First-principles data

| formula | symmetry | functional | result |
|---|---|---|---|
| GaMoSbSe5 | P-1 | r2SCAN+rVV10 | conventional cell volume 1571 Å³; number of atoms in the cell 64 |
| GaAu3Sb2 | P-62m | r2SCAN+rVV10 | unit cell volume (Z = 2) 262.3 Å³ |